monoclinic SrCrP2O7 in No. 14
functional: r²SCAN+U shifted to the HSE06 gap
refractive index at long wavelengths: 1.64
electronic permittivity: 2.68
refractive index at 589 nm: 1.65
birefringence at long wavelengths: 0.008
birefringence at 589 nm: 0.009
Abbe number: 75

monoclinic Sc2PtGe in No. 11
functional: DFT-r2SCAN
states at Fermi level with spin-orbit coupling: 0.13 per eV per atom

tetragonal KZnBi in No. 129
functional: PET-OMAD-S+D3(BJ) (machine-learned potential)
remark: without LO-TO splitting
top optical phonon: 165 cm⁻¹

orthorhombic YBO2Se in No. 36
functional: DFT-r2SCAN
remark: signs depend on the cell's orientation
Pockels coefficient (r51): -0.70 pm/V
Pockels coefficient (r13): -0.58 pm/V
Pockels coefficient (r42): -0.44 pm/V
Pockels coefficient (r33): 0.27 pm/V
Pockels coefficient (r23): -0.06 pm/V